Computed values

Formula & Space group & Case & lab value & Theory & Result \\
\hline
V2ZnAl & P4/mmm & - & - & r2SCAN & convex hull distance ΔE_hull 0.0 meV/atom; E_coh per atom 3.85 eV atom⁻¹; total density of states (TDOS) at E_F 0.33 per eV per atom; γ_band 3.08 mJ/(mol K²); mass per unit volume 5.65 g/cm3 \\
hexagonal PdBi & P63/mmc & - & density 11.88 g/cm³ (sobolevskite, X-ray density); PdBi (monoclinic, P21): Sommerfeld coefficient 4.54 mJ/(mol K²) (single crystal, specific heat) & r2SCAN & convex hull distance ΔE_hull 0.0 meV/atom; E_coh per atom 3.49 eV atom⁻¹; total density of states (TDOS) at E_F 0.42 per eV per atom; γ_band 1.98 mJ/(mol K²); mass per unit volume 11.57 g/cm3; heat of formation with spin-orbit effects included -0.243 eV atom⁻¹ \\
orthorhombic Ce2Pd3Ge5 & Ibam & - & - & r2SCAN & convex hull distance ΔE_hull 0.0 meV/atom; E_coh per atom 4.74 eV atom⁻¹; total density of states (TDOS) at E_F 0.42 per eV per atom; γ_band 9.8 mJ/(mol K²); mass per unit volume 8.33 g/cm3 \\
CaEu3V4O12 & Pm & - & - & r2SCAN+U & convex hull distance ΔE_hull 0.0 meV/atom; total density of states (TDOS) at E_F 0.64 per eV per atom; γ_band 30.2 mJ/(mol K²); mass per unit volume 6.56 g/cm3 \\
linzhiite (FeSi2) & - & - & - & PBEsol+DMFT & electronic specific-heat coefficient γ 2.541 mJ/(mol K²) \\
monoclinic Pd8Al2Te & C2/m & - & - & r2SCAN & convex hull distance ΔE_hull 18 meV/atom; E_coh per atom 4.39 eV atom⁻¹; total density of states (TDOS) at E_F 0.42 per eV per atom; γ_band 11.0 mJ/(mol K²); mass per unit volume 9.93 g/cm3; heat of formation with spin-orbit effects included -0.542 eV atom⁻¹ \\
MoCoNi & Imm2 & - & - & r2SCAN & convex hull distance ΔE_hull 105 meV/atom; E_coh per atom 4.92 eV atom⁻¹; total density of states (TDOS) at E_F 0.69 per eV per atom; γ_band 4.89 mJ/(mol K²); mass per unit volume 9.75 g/cm3 \\
tetragonal Ta5Cr4 & I4/mmm & on the lattice of Ta5W4 & - & PBEsol+DMFT & electronic specific-heat coefficient γ 29.727 mJ/(mol K²) \\
monoclinic Mn5C2 & C2/c & - & - & r2SCAN & lattice vibrational entropy at 50 K 6.3 J/(mol K); lattice vibrational entropy at 100 K 34.3 J/(mol K); lattice vibrational entropy at 200 K 100.1 J/(mol K); lattice vibrational entropy at 298 K 154.7 J/(mol K); lattice vibrational entropy at 600 K 264.6 J/(mol K); lattice vibrational entropy at 1000 K 351.4 J/(mol K) \\
monoclinic Ti7Ga3 & C2/m & - & - & r2SCAN & convex hull distance ΔE_hull 57 meV/atom; E_coh per atom 4.49 eV atom⁻¹; total density of states (TDOS) at E_F 0.78 per eV per atom; γ_band 18.4 mJ/(mol K²); mass per unit volume 5.54 g/cm3 \\
MnH2C6O4S & C2/c & - & - & r2SCAN+rVV10 & lattice vibrational entropy at 50 K 18 J/(mol K); lattice vibrational entropy at 100 K 56 J/(mol K); lattice vibrational entropy at 200 K 127 J/(mol K); lattice vibrational entropy at 298 K 189 J/(mol K); lattice vibrational entropy at 600 K 343 J/(mol K); lattice vibrational entropy at 1000 K 487 J/(mol K) \\
monoclinic MnFe5 & Cm & - & - & r2SCAN & convex hull distance ΔE_hull 149 meV/atom; E_coh per atom 4.28 eV atom⁻¹; total density of states (TDOS) at E_F 0.67 per eV per atom; γ_band 9.54 mJ/(mol K²); mass per unit volume 7.35 g/cm3 \\
triclinic Ca2Cr3O8 & P-1 & - & - & r2SCAN+U & lattice vibrational entropy at 50 K 8 J/(mol K); lattice vibrational entropy at 100 K 38 J/(mol K); lattice vibrational entropy at 200 K 126 J/(mol K); lattice vibrational entropy at 298 K 211 J/(mol K); lattice vibrational entropy at 600 K 402 J/(mol K); lattice vibrational entropy at 1000 K 559 J/(mol K) \\
TlCdBr3 & Pnma & - & - & r2SCAN+rVV10 & lattice vibrational entropy at 50 K 61.5 J/(mol K); lattice vibrational entropy at 100 K 127.0 J/(mol K); lattice vibrational entropy at 200 K 207.0 J/(mol K); lattice vibrational entropy at 298 K 255.5 J/(mol K); lattice vibrational entropy at 600 K 342.0 J/(mol K); lattice vibrational entropy at 1000 K 405.5 J/(mol K) \\
monoclinic BiBO3 & P21/c & - & - & r2SCAN, harmonic & upper bound over lower bound of the lowest forbidden phonon frequency range (DFT-r2SCAN, 1 if there is none) 1.26; r2SCAN-calculated energy of zero-point motion 87.8 meV/atom; S_vib(298 K, r2SCAN) 103.5 J/(mol K) \\
tetragonal CaPtIn6 & P4/mmm & - & - & r2SCAN & convex hull distance ΔE_hull 38 meV/atom; E_coh per atom 3.19 eV atom⁻¹; total density of states (TDOS) at E_F 0.31 per eV per atom; γ_band 5.76 mJ/(mol K²); mass per unit volume 7.58 g/cm3; heat of formation with spin-orbit effects included -0.414 eV atom⁻¹ \\